DFT results

- Hg3ZnSe4 (I-42m): vdW-DF-cx unit cell volume 434.7 Å³, number of formula units Z 2
- Cu1 Mg2 O8 V2 (P21/c, #14): r2SCAN+U+rVV10 unit cell volume 284.4 Å³, number of atoms in the cell 26, volume per atom 10.94 Å³
- 6H-SrMnO3 (P63/mmc, #194): HSE06 unit cell volume (Z = 6) 338.1 Å³
- Cu2 La1 Sn3 (P6/mmm, #191): LDA unit cell volume 129.2 Å³, number of atoms in the cell 6
- Hf1 N4 Si2 (I-42d, #122): PBE unit cell volume (Z = 4) 298.4 Å³
- Na2Ga2GeS6 (Fdd2): rev-vdW-DF2 unit cell volume (Z = 8) 2078 Å³
- Lu2MnPd2 (P4/mbm): r2SCAN unit cell volume 202.3 Å³, number of formula units Z 2
- Ba1 Cs2 O6 P2 (R-3m, #166): r2SCAN unit cell volume (hexagonal axes) 633.3 Å³, number of atoms in the cell 33
- As1 Ba1 Mn2 P1 (I4mm, #107): SevenNet-0 (machine-learned potential) unit cell volume 196.2 Å³, number of formula units Z 2
- Co1 Mo3 Ni2 Si3 (Imm2, #44): r2SCAN+rVV10 unit cell volume 255.0 Å³, number of formula units Z 2, volume per atom 14.17 Å³
- Ge4 Ta1 V1 (Pmc21, #26): PET-OMat-S (machine-learned potential) unit cell volume (12 atoms) 196.9 Å³
- Bi1 Mn2 O6 Sb1 (R3, #146): PBE unit cell volume (hexagonal axes) 382.6 Å³, number of formula units Z 3
- Cl4 S1 Sr3 (P3m1, #156): r2SCAN unit cell volume (8 atoms) 247.8 Å³, volume per atom 30.97 Å³
- C1 Ge1 O4 (I-4, #82): SevenNet-l3i5 (machine-learned potential) unit cell volume 137.4 Å³, number of formula units Z 2, volume per atom 11.45 Å³
- Ni4Ta2O9 (P-3c1): r2SCAN unit cell volume 314.1 Å³, number of formula units Z 2
- V5Mn4FeCu2 (Pmma): r2SCAN unit cell volume 308.9 Å³, number of atoms in the cell 24, volume per atom 12.87 Å³